Calculations on TiV6Ge (space group Pm-3, #200) with Meep, on r²SCAN yield a wire grid polarizer contrast ratio at 248 nm of 29.6 dB and a wire-grid polarizer transmittance at 248 nm of 52 %.